First-principles data

Within PBEsol, Li5HBr3F in Cm is found to have a unit cell volume (20 atoms) of 373.8 Å³.